Computed values

W2TaHf (#156)
functional: r2SCAN
conventional cell volume (Z = 3): 220.3 Å³